r2SCAN run on beta-trilithium tantalate, (10-1)-oriented surface finished: surface formation energy = 0.90 J m-2
r2SCAN+rVV10 shifted to the HSE06 gap run on MgSbS2Cl in No. 12 finished: direct absorption edge (α = 1 μm⁻¹) = 3.00 eV, theoretical energy difference ΔE (absorption onset minus band gap) = 0.25 eV, direct absorption edge (α = 10 μm⁻¹) = 3.47 eV, direct optical absorption coefficient α at λ = 589 nm = 0.00 per μm, ideal solar cell efficiency for a 0.5 μm thick absorber with direct absorption only = 4.3 %
HSE06 run on Na2CuAs in No. 63 finished: unit-cell edge length a = 8.835 angstrom, cell parameter along the b axis = 7.188 angstrom, lattice parameter c = 5.339 angstrom, ρ = 3.614 g/cm3, average nearest-neighbour interatomic distance = 2.676 angstrom, shortest As–X distance (X in the first shell) = 2.339 angstrom
r2SCAN run on Cr5B3 in I4/mcm finished: C11 = 613 GPa, C12 = 144 GPa, C13 = 183 GPa, C33 = 558 GPa, C44 = 225 GPa, C66 = 208 GPa
r2SCAN + SOC run on K2Pb2S3 in No. 199 finished: SOC-induced valence-band spin splitting = 140 meV, conduction band spin-splitting energy = 68 meV, conduction-band spin-splitting coefficient α = 0.78 eV Å
r2SCAN run on Ti2TaB6 in No. 191 finished: magnitude of the Ta quadrupole coupling constant = 855 MHz, maximum tantalum nuclear quadrupole resonance (NQR) frequency = 183 MHz, electric field gradient V_zz at B = 0.18 ×10²¹ V/m², η_Q(B) = 0.73, magnitude of the B quadrupole coupling constant = 0.176 MHz, maximum boron nuclear quadrupole resonance (NQR) frequency = 0.095 MHz
HSE06 run on K2FeGeTe4 in No. 121 finished: theoretical E_g^dir = 1.50 eV
r2SCAN run on Co2Ni2Pt in No. 12 finished: N(E_F) with SOC = 0.94 per eV per atom, binding energy per atom relative to free atoms (SOC included) = 4.76 eV atom⁻¹
r2SCAN run on Ir4Pt in No. 87 finished: PDOS(E_F) of iridium 5d orbitals per eV per atom of Ir = 0.97, PDOS(E_F) of platinum 5d orbitals per eV per atom of Pt = 0.85
r2SCAN run on Mg4NiGa in I4/mcm finished: hyperbolic bandwidth = 0.00 eV, mean interband ε″ (800–2500 nm) = 43
r2SCAN+U run on TiV2O6 in No. 8, calculated at 600 K finished: phonon frequency at which cumulative κ_lat reaches 50% of the total = 72 cm⁻¹, phonon frequency at which cumulative κ_lat reaches 90% of the total = 268 cm⁻¹
r2SCAN+rVV10 run on diindium pentatelluride(I) in No. 9 finished: relative change in cell parameter a (%) for a relative volume change of 1% = 0.17, percent change in lattice parameter b per 1% change in volume = 0.37, % change in c per 1% change in cell volume = 0.46
r2SCAN run on La2RhAu in No. 38, (001)-oriented surface, terminated by La over Au finished: electron work function = 2.53 eV
r2SCAN run on Zr4RuRh in No. 123 (remark: metallic, and in good metals electrons carry most of the heat) finished: electronic contribution to the thermal conductivity at 300 K (Wiedemann–Franz law) = 24 W/m·K, ratio of bulk to shear moduli (K/G) = 2.28, longitudinal sound velocity = 5.24 km/s, v_t = 2.76 km/s, Debye-averaged speed of sound = 3.08 km/s, Debye temperature θ_D = 343 K, theoretical minimum κ_L = 0.84 W/m·K
r2SCAN run on Ti3VS6Se2 in P3m1 finished: net magnetization = 0.08 μB/atom
r2SCAN+rVV10 run on C3H8ON2 in No. 43 finished: C44 = 0.1 GPa, C55 = 1.2 GPa, C66 = 0.0 GPa
r2SCAN run on ordered MgHf0.5Zr0.5 in No. 99 finished: number of 5d electrons per hafnium atom in filled states = 3.2, centre of gravity of the occupied Hf 5d states with respect to the Fermi energy = -1.56 eV, number of 4d electrons per zirconium atom in filled states = 3.3, centre of gravity of the occupied Zr 4d states with respect to the Fermi energy = -1.53 eV
r2SCAN+rVV10 shifted to the HSE06 gap run on Tl4SnTe3 in No. 140 finished: n(0) = 4.85, high-frequency dielectric constant = 23.5, n(589 nm) = 5.71, zero-frequency electronic birefringence Δn(0) = 0.347, birefringence at a wavelength of 589 nm = 0.458, direct absorption edge (α = 1 μm⁻¹) = 0.69 eV
r2SCAN run on Cs3K2UO6 in No. 12 finished: electric field gradient V_zz at K = 3.78 ×10²¹ V/m², η_Q(K) = 0.27, magnitude of the K quadrupole coupling constant = 5.51 MHz, maximum potassium nuclear quadrupole resonance (NQR) frequency = 2.79 MHz
r2SCAN+U run on NaPuWO4(SeO4) in I-4 finished: Pu-projected spin moment magnitude from a calculation with spin-orbit coupling = 4.29 Bohr magnetons, net μ_spin (SOC) = 4.84 μB per formula unit
r2SCAN run on La5Cu2Zn in I4/mcm finished: N(E_F) = 0.96 per eV per atom
r2SCAN+rVV10 with HSE06 band edges run on Ca5MgTe6 in No. 12, Ca self-interstitial, at the allowed chemical potentials that minimize its formation energy (remark: further charges may be stable) finished: defect formation energy at the valence band maximum (q = 0) = 3.60 eV
r2SCAN run on LaIr2B2 in Fddd, (110) surface finished: surface formation energy = 1.50 J m-2
SevenNet-l3i5 (machine-learned potential) run on Ti3Ir2PdGaAl2 in No. 38 finished: isotropic shear modulus μ (Hill approximation) = 38.92 GPa, E_VRH = 107.7 GPa, Poisson's ratio (Hill) = 0.384, longitudinal wave speed c_L in a polycrystal = 4.758 km/s, S-wave velocity of the polycrystalline material = 2.065 km/s, Debye temperature from elastic constants = 279.6 K